Formula & Symmetry & Theory & Result \\
\hline
monoclinic C$_{24}$H$_{16}$N$_{2}$ & Cm, no. 8 & r²SCAN+rVV10 shifted to the HSE06 gap & principal index of refraction at λ = 589 nm with vibration direction 8° from c 1.71; refractive index n along [010] at λ = 589 nm 2.17; refractive index at 589 nm nearly parallel to a* 2.25 \\
monoclinic InSe & C2/m, no. 12 & r²SCAN+rVV10 shifted to the HSE06 gap & refractive index n along [010] at λ = 589 nm 2.85; principal index of refraction at λ = 589 nm with vibration direction 19° from c 3.11; refractive index for 589 nm light polarised at an angle of 13° to the a-axis 3.76 \\